Crystal & Space group & Theory & Powder SHG coefficient [pm/V] & Maximum second-order NLO coefficient d for co-polarized fundamental and SH waves [pm/V] & Miller coefficient [pm/V] \\
\hline
S$_{4}$Sn$_{3}$Sr & Pm & DFT (r2SCAN) & 30.0 & 43.3 & 0.030 \\